Task: estimate the r²SCAN result for Sr2MnNbO6 in I4/m.
Answer: net magnetic moment 0.00 μB per atom

Q: What does r²SCAN give for AlB2-type CaGa2 in P6/mmm?
A: The shear modulus is 34.8 GPa, the Young's modulus is 84.9 GPa, the Poisson ratio is 0.22, the density is 4.35 g/cm³, the hydrostatic bulk modulus is 44.8 GPa and the universal anisotropy index is 1.3.

Q: What does MS0 give for Ca2Hf3O8 in C2/m?
A: The mean electron effective mass is 1.01 electron masses.

Q: What does r2SCAN with HSE06 band edges give for the Ru3Ta–amorphous SiO2 interface (remark: a learned potential made the glass; doubtful)?
A: The hole barrier is 4.89 eV.

Q: What does r2SCAN+rVV10 give for BaCdAsF in P4/nmm?
A: The net magnetic moment is 0.00 μB per atom.

Task: estimate the r²SCAN result for CeGa2 in P6/mmm.
Answer: density 6.83 g/cm³, energy above competing phases 11 meV/atom and cohesive energy 3.94 eV/atom

Task: estimate the HSE06+BSE result for CaBi2TiO6 in R3 (at 8 GPa).
Answer: binding energy of the lowest direct exciton 0.399 eV, energy of the lowest bright exciton 3.758 eV and refractive index at 589 nm with excitons 2.685

Q: What does r2SCAN + spin-orbit coupling give for conduction-band electrons in orthorhombic silicon monophosphide?
A: The highest power factor over relaxation time (300 K) is 24 ×10¹⁰ W/(m K² s), the highest power factor over relaxation time (600 K) is 59 ×10¹⁰ W/(m K² s) and the highest power factor over relaxation time (900 K) is 92 ×10¹⁰ W/(m K² s).

Task: estimate the r²SCAN result for U4FeGa12 in Im-3m.
Answer: shear modulus 68.4 GPa, Young's modulus 165 GPa, Poisson ratio 0.21, density 9.71 g/cm³, hydrostatic bulk modulus 94.6 GPa and universal anisotropy index 0.02

Q: What does DD-r2SCANH with spin-orbit coupling give for CdBeO2 in I-42d?
A: The computed band gap is 3.82 eV.

Q: What does r²SCAN give for Pu2TcAu in P4/mmm?
A: The width of hyperbolic range is 0.00 eV and the mean interband ε2 from 800 to 2500 nm is 49.

Q: What does LDA+SOC give for NiAs-type magnesium selenide?
A: The computed smallest direct gap is 2.101 eV.
In experiments on MgSe (zincblende, F-43m), the band gap is 4.0 eV.